We ran r2SCAN+SOC on Hf5ZrAs8 (I-4) and found that its energy of formation is -0.93 eV/atom.

When Pb7Bi4Se13 (C2/m, monoclinic) is calculated with r2SCAN+D4, the energy of formation is -0.57 eV/atom.

We ran LDA on Ta2WMoN4 (P3m1, trigonal) and found that its energy of formation is -1.35 eV/atom.

We ran r2SCAN+rVV10 on Cs2PbCe2Se6 (C2/m, monoclinic) and found that its energy of formation is -1.58 eV/atom.

When TaNbInC (P-3m1) is calculated with r²SCAN, the energy of formation is -0.52 eV/atom.

When Hf2PNSe (R-3m) is calculated with r2SCAN+rVV10, the energy of formation is -1.61 eV/atom.

We ran r²SCAN on Fr2AmF6 (P-3m1, trigonal) and found that its energy of formation is -3.34 eV/atom.

We ran LDA on Si3NbO8 (Cmmm, orthorhombic) and found that its energy of formation is -2.32 eV/atom.

When Rb2TmInI6 (R-3) is calculated with r2SCAN+rVV10, the energy of formation is -1.41 eV/atom.

When Hf3Pt2PdAl3 (P-62m, hexagonal) is calculated with r²SCAN, the energy of formation is -1.00 eV/atom.

We ran HSE on Zn8In7BP8S8 (P1) and found that its energy of formation is -0.57 eV/atom.

When Cs4CaF5 (I4/m, tetragonal) is calculated with r²SCAN, the energy of formation is -2.97 eV/atom.

We ran r²SCAN on Cu2GaAlSe4 (I-42m, tetragonal) and found that its energy of formation is -0.65 eV/atom.

When Ni2RhIr2 (C2/m, monoclinic) is calculated with r2SCAN+rVV10, the energy of formation is 0.02 eV/atom.

We ran r²SCAN on MnGeO4 (P21/c, monoclinic) and found that its energy of formation is -1.91 eV/atom.

We ran r2SCAN+U on CuCd2F6 (P42/mnm, tetragonal) and found that its energy of formation is -2.25 eV/atom.

We ran r²SCAN on ordered MgGa0.5Al0.5 (P4/mmm, tetragonal) and found that its energy of formation is -0.06 eV/atom.

When CuIrAl10 (Pmmm, orthorhombic) (1/1 superlattice) is calculated with LDA, the energy of formation is -0.20 eV/atom.

When antifluorite sodium selenide is calculated with r2SCAN+D3, the energy of formation is -1.29 eV/atom. As measured, it has a formation enthalpy of -82 kcal/mol (CaF2 type, 298 K).

When C11H16N2O4S (P21, monoclinic) is calculated with r2SCAN+rVV10, the energy of formation is -0.28 eV/atom.

When Na2Te (sodium telluride) (Fm-3m, cubic) is calculated with optB88-vdW, the energy of formation is -1.00 eV/atom. Experimentally, it has a formation enthalpy of -351.3 kJ/mol (298 K).

We ran GGA-PBEsol on Nb4Pt (R-3m, rhombohedral) and found that its energy of formation is -0.20 eV/atom.

We ran r2SCAN+rVV10 on HoErNCl3 (C2/m, monoclinic) and found that its energy of formation is -2.55 eV/atom.

When NbPdAl (P63/mmc) is calculated with SevenNet-0 (machine-learned potential), the energy of formation is -0.55 eV/atom.